DFT results

* Ag2GdIn (Fm-3m): DFT (r2SCAN) net moment 0.00 μB/formula unit